{"compound": "tetragonal Ti3HfBa4O12", "space_group": "I4mm, no. 107", "method": "HSE06", "magnetic moment [μB per formula unit]": 0.00}
{"compound": "cubic CuNaKRbF6", "space_group": "F-43m, no. 216", "method": "HSE06", "remark": "another spin order may be lower", "net magnetic moment [μB/formula unit]": 2.0}